crystal & symmetry & theory & result \\
\hline
cadmium gallium selenide (CdGa$_2$Se$_4$) & P-42m & PBEsol & unit-cell volume (7 atoms) 177.3 Å³ \\
NiFe & C2/c & MEAM (force field) & unit-cell volume (16 atoms) 184.2 Å³ \\
potassium selenate (K$_2$SeO$_4$) & I4/mmm & PBEsol & unit-cell volume 190.3 Å³; number of atoms in the cell 14 \\
ThI2Cl2 & Imma & r²SCAN+rVV10 & unit-cell volume (20 atoms) 665.0 Å³ \\
Cs$_3$AcPu$_2$Te$_6$ & C2/m & r²SCAN+rVV10 & unit-cell volume 1019 Å³; number of formula units Z 2; volume per atom 42.44 Å³ \\
Sc$_4$BiTe$_3$ & Cmmm & HSE06 & unit-cell volume 408.1 Å³; number of atoms in the cell 16 \\
LuZr5Ge4 & P4/m & r²SCAN & unit-cell volume (Z = 1) 198.8 Å³ \\
SnF$_3$ & Fm-3m & PBEsol & unit-cell volume (32 atoms) 656.6 Å³ \\
Na$_2$BiInO$_4$ & P2/m & r²SCAN & unit-cell volume 109.8 Å³; number of atoms in the cell 8 \\
Ag5Cd2 & P-1 & r²SCAN & unit-cell volume 126.9 Å³; number of formula units Z 1 \\
2H-aluminum phosphide & - & HSE06 & unit-cell volume 82.20 Å³; number of formula units Z 2 \\
ordered Ta$_{0.5}$Nb$_{0.5}$N & Imm2 & PBEsol & unit-cell volume (8 atoms) 85.24 Å³ \\
tantalum nitride (TaN) & P6$_3$/mmc & PBEsol & unit-cell volume 41.85 Å³; number of formula units Z 2 \\
CsLaPbF$_6$ & P3 & SevenNet-0 (machine-learned potential) & unit-cell volume 160.2 Å³; number of atoms in the cell 9 \\
cubic CsHgCl$_3$ & - & PBE+D3(BJ) & unit-cell volume 151.5 Å³; number of formula units Z 1 \\
ZnCd$_2$Hg$_2$Se$_2$Te$_3$ & Cm & Stillinger-Weber (force field) & unit-cell volume 606.2 Å³; number of formula units Z 2 \\